{"formula": "Ag₂CuVTe₄", "sg": "No. 111", "xc": "r²SCAN", "ordinary index of refraction n_o (E ⊥ c)": 2.946, "n_c": 3.137}
{"formula": "GeSi₂O₆", "sg": "No. 15", "xc": "r²SCAN", "formation enthalpy [eV atom⁻¹]": -2.6}
{"formula": "GaS", "sg": "No. 166", "xc": "r²SCAN+rVV10", "one-dimensional rms displacement of Ga atoms at 298 K [Å]": 0.100, "one-dimensional rms displacement of S atoms at 298 K [Å]": 0.099}
{"formula": "Y₂Pd₂Pt₄B", "sg": "No. 139", "xc": "r²SCAN", "unscreened free-electron (Drude) plasma energy [eV]": 3.37, "lowest of the three principal unscreened plasma energies [eV]": 3.17, "position of the lowest plasmon resonance [eV]": 12.27, "α_s (opaque sample) [%]": 45, "daylight transmittance of a 10 nm film [%]": 18, "energy width ΔE of the hyperbolic window [eV]": 0.00}
{"formula": "HgCd₃Zn₄Te₈", "sg": "No. 160", "xc": "HSE", "average volume per atom [Å3/atom]": 32}
{"formula": "Mo₂Cr₄Ge₃C₃", "sg": "No. 15", "xc": "r²SCAN", "D(E_F) [per eV per atom]": 0.56}
{"formula": "Ba₇CuFe₆F₃₄", "sg": "No. 12", "xc": "HSE", "computed band gap E_g [eV]": 4.5}
{"formula": "Sc4NS2", "sg": "Cmmm", "xc": "r²SCAN", "energy width ΔE of the hyperbolic window [eV]": 0.00, "mean ε2 over 800–2500 nm (interband only, no Drude term)": 25}
{"formula": "Y₄CuTeSe₂", "sg": "No. 10", "xc": "r²SCAN+rVV10", "volume-normalised absorption cross-section of a small spherical particle in water over 400–700 nm [μm²/μm³]": 24, "volume-normalised absorption cross-section of a small spherical particle in water over 700–1350 nm [μm²/μm³]": 11}
{"formula": "NbNiZn", "sg": "No. 194", "xc": "r²SCAN", "single-crystal elastic constant C11 [GPa]": 313, "single-crystal elastic constant C12 [GPa]": 123, "single-crystal elastic constant C13 [GPa]": 102, "single-crystal elastic constant C33 [GPa]": 342, "single-crystal elastic constant C44 [GPa]": 60.4}
{"formula": "Cs₃Ca₂PuO₆", "sg": "No. 12", "xc": "r²SCAN shifted to the HSE06 gap", "refractive index at 589 nm normal to the ab plane": 1.91, "RI at 589 nm (along a)": 1.94, "refractive index n along [010] at λ = 589 nm": 1.95}
{"formula": "ω-Nb", "xc": "HSE", "frequency of the lowest Γ-point optical mode (negative values denote imaginary frequencies) [cm-1]": -163.7}
{"formula": "AgNiTe", "sg": "No. 216", "xc": "r²SCAN", "number of 4d electrons per silver atom in filled states": 9.8, "band center ε_4d − E_F of occupied Ag states [eV]": -4.78, "number of 3d electrons per nickel atom in filled states": 9.0, "band center ε_3d − E_F of occupied Ni states [eV]": -1.47, "number of 5s electrons per tellurium atom in filled states": 1.8, "band center ε_5s − E_F of occupied Te states [eV]": -12.35}
{"formula": "CaMg₂Au₄", "sg": "No. 139", "xc": "PBEsol with spin–orbit coupling", "electron-phonon coupling strength": 0.24, "percentage of the electron-phonon coupling constant λ from the three lowest branches [%]": 29, "superconducting transition temperature [K]": 0.00, "anisotropic superconducting transition temperature [K]": 0.00, "renormalized Sommerfeld coefficient γ_0(1 + λ_ep) [mJ/(K² mol of formula units)]": 6.3, "Fermi-level density of states g(E_F) summed over spin [per eV per atom]": 0.31}
{"formula": "Li2Ta2SeS3", "sg": "P3m1", "xc": "r²SCAN", "formation enthalpy [eV atom⁻¹]": -1.4}
{"formula": "HfV4O6", "sg": "C2", "xc": "r²SCAN+U", "formation enthalpy [eV atom⁻¹]": -2.6}